Calculated properties

With r2SCAN, we obtain for trigonal Zr2Pd4GaAl (P-3m1) an unscreened Drude ħω_p of 4.56 eV, a minimum unscreened ħω_p over polarizations of 3.58 eV, a ħω of the lowest plasmon of 13.77 eV, an opaque-surface solar absorptance α_sol of 48 %, a VLT (10 nm film) of 27 % and a hyperbolic bandwidth of 0.00 eV.

With r2SCAN, we obtain for tetragonal Co4Pt5 (I4/mmm) an unscreened Drude ħω_p of 5.38 eV, a minimum unscreened ħω_p over polarizations of 5.06 eV, a plasmonic quality factor −ε1/ε2 at 633 nm of 0.66, an opaque-surface solar absorptance α_sol of 26 %, a VLT (10 nm film) of 16 % and a hyperbolic bandwidth of 0.00 eV.

Calculations on Nb4CoGa (P4/mcc) with r2SCAN yield an unscreened Drude ħω_p of 2.57 eV, a minimum unscreened ħω_p over polarizations of 2.51 eV, a ħω of the lowest plasmon of 19.25 eV, a plasmonic quality factor −ε1/ε2 at 633 nm of 0.02, an opaque-surface solar absorptance α_sol of 40 % and a VLT (10 nm film) of 17 %.

With r2SCAN, we obtain for orthorhombic MgRuB (Fddd) an unscreened Drude ħω_p of 3.06 eV, a minimum unscreened ħω_p over polarizations of 2.92 eV, a ħω of the lowest plasmon of 17.11 eV, an opaque-surface solar absorptance α_sol of 48 %, a VLT (10 nm film) of 24 % and a hyperbolic bandwidth of 0.00 eV.

Calculations on monoclinic SrRh2Sb2 (C2/m) with r2SCAN yield an unscreened Drude ħω_p of 3.75 eV, a minimum unscreened ħω_p over polarizations of 3.21 eV, a ħω of the lowest plasmon of 12.96 eV, an opaque-surface solar absorptance α_sol of 51 %, a VLT (10 nm film) of 32 % and a hyperbolic bandwidth of 0.00 eV.

Calculations on TbGa (Cmcm) with r2SCAN yield an unscreened Drude ħω_p of 3.12 eV, a minimum unscreened ħω_p over polarizations of 2.52 eV, a ħω of the lowest plasmon of 13.52 eV, an opaque-surface solar absorptance α_sol of 52 %, a VLT (10 nm film) of 35 % and a hyperbolic bandwidth of 0.00 eV.

With r2SCAN, we obtain for CrRuGa (I4mm) an unscreened Drude ħω_p of 3.68 eV, a ħω of the lowest plasmon of 20.12 eV, an opaque-surface solar absorptance α_sol of 46 %, a VLT (10 nm film) of 16 % and an absorptive part ε2 of the interband dielectric function averaged from 800 to 2500 nm of 22.

Calculations on cubic HoCu2In (Fm-3m) with r2SCAN yield an unscreened Drude ħω_p of 5.09 eV, a ħω of the lowest plasmon of 13.49 eV, an opaque-surface solar absorptance α_sol of 44 %, a VLT (10 nm film) of 26 % and an absorptive part ε2 of the interband dielectric function averaged from 800 to 2500 nm of 21.

Calculations on trigonal Pd2SnSe3 (P-3m1) with r2SCAN yield an unscreened Drude ħω_p of 3.43 eV, a minimum unscreened ħω_p over polarizations of 3.09 eV, a ħω of the lowest plasmon of 18.29 eV, an opaque-surface solar absorptance α_sol of 41 %, a VLT (10 nm film) of 21 % and a hyperbolic bandwidth of 0.00 eV.

Calculations on orthorhombic Zr2NiAs (Amm2) with r2SCAN yield an unscreened Drude ħω_p of 3.20 eV, a minimum unscreened ħω_p over polarizations of 2.53 eV, a ħω of the lowest plasmon of 17.77 eV, an opaque-surface solar absorptance α_sol of 48 %, a VLT (10 nm film) of 23 % and a hyperbolic bandwidth of 0.00 eV.

Calculations on tetragonal CaY2Si2 (P4/mbm) with r2SCAN yield an unscreened Drude ħω_p of 2.06 eV, a minimum unscreened ħω_p over polarizations of 2.01 eV, a ħω of the lowest plasmon of 13.88 eV, an opaque-surface solar absorptance α_sol of 54 %, a VLT (10 nm film) of 29 % and a hyperbolic bandwidth of 0.00 eV.

With r2SCAN, we obtain for La2ZnGa (Fm-3m) an unscreened Drude ħω_p of 3.28 eV, a ħω of the lowest plasmon of 12.10 eV, a plasmonic quality factor −ε1/ε2 at 633 nm of 0.14, an opaque-surface solar absorptance α_sol of 38 %, a VLT (10 nm film) of 18 % and an absorptive part ε2 of the interband dielectric function averaged from 800 to 2500 nm of 42.

With r2SCAN, we obtain for Rh2ZnAl (Pmma) an unscreened Drude ħω_p of 5.62 eV, a minimum unscreened ħω_p over polarizations of 5.30 eV, a ħω of the lowest plasmon of 19.52 eV, a plasmonic quality factor −ε1/ε2 at 633 nm of 0.03, an opaque-surface solar absorptance α_sol of 42 % and a VLT (10 nm film) of 28 %.

With r2SCAN, we obtain for monoclinic Zr4Ge3Si (Pm) an unscreened Drude ħω_p of 2.46 eV, a ħω of the lowest plasmon of 17.71 eV, an opaque-surface solar absorptance α_sol of 46 %, a VLT (10 nm film) of 28 %, a hyperbolic bandwidth of 0.00 eV and an absorptive part ε2 of the interband dielectric function averaged from 800 to 2500 nm of 41.

Calculations on monoclinic Pt8Ga2Si (C2/m) with r2SCAN yield an unscreened Drude ħω_p of 3.64 eV, a minimum unscreened ħω_p over polarizations of 2.72 eV, a ħω of the lowest plasmon of 17.92 eV, a plasmonic quality factor −ε1/ε2 at 633 nm of 0.11, an opaque-surface solar absorptance α_sol of 38 % and a VLT (10 nm film) of 21 %.

Calculations on tetragonal Cr3Ru (P4/mmm) with r2SCAN yield an unscreened Drude ħω_p of 3.68 eV, a minimum unscreened ħω_p over polarizations of 3.14 eV, a ħω of the lowest plasmon of 10.33 eV, an opaque-surface solar absorptance α_sol of 41 %, a VLT (10 nm film) of 11 % and a hyperbolic bandwidth of 0.00 eV.